First-principles data

| Crystal | Space group | System | Method | Result |
|---|---|---|---|---|
| Mn7SiO12 | I4_1/acd | temp. 600 K | r²SCAN+U | frequency below which heat is carried in 100 nm grains (50%) 58 cm-1; frequency below which heat is carried in 100 nm grains (90%) 259 cm-1 |
| ordered SrTe0.2Se0.8 | I4/m | - | r²SCAN+rVV10 | calculated least direct gap with spin-orbit coupling 2.64 eV |
| Hf4MoPd | P4/mmm | - | r²SCAN | interband ε2 (0.5 eV) 68; interband ε2 (0.75 eV) 56; interband ε2 (1 eV) 39; interband ε2 (1.25 eV) 31; interband ε2 (1.5 eV) 22; interband ε2 (2 eV) 17 |
| AgBiO3 | R-3 | electron transport | HSE06 + SOC | highest power factor over relaxation time (300 K) 0.96 ×10¹⁰ W/(m K² s); highest power factor over relaxation time (600 K) 3.2 ×10¹⁰ W/(m K² s); highest power factor over relaxation time (900 K) 6.4 ×10¹⁰ W/(m K² s) |